Task: estimate the r2SCAN+D3(BJ) result for CaAu2GeS2Se2 (C2).
Answer: hole mass (harmonic mean over directions) 0.596 m_e

Q: What does TASK give for marcasite-type ruthenium diarsenide (Pnnm) (under uniaxial strain of +1% in the [001] direction)?
A: The computed band gap is 0.61 eV.
In the lab, unstrained RuAs2 (Pnnm) shows an optical gap of 0.8 eV (300 K, direct, approximate).

Task: estimate the TASK result for Cd2ZnS2Se (R3).
Answer: computed widest gap near the Fermi level 2.434 eV and computed gap between filled and empty levels 2.434 eV

Q: What does r2SCAN+D3(BJ) give for La6MoO12 (R-3) (ε_biax = +1.5% in the (10-10) plane, all other strains zero)?
A: The mean electronic relative permittivity is 4.532 and the long-wavelength refractive index (mean over directions) is 2.129.